Computed values

We ran r2SCAN+rVV10 on MgO₃Te (Cmc2₁) and found that its unit cell volume (Z = 4) is 301.8 Å³.
When Cu₂Ru (Immm) is calculated with MS1, the conventional cell volume is 72.98 Å³ and the number of formula units Z is 2.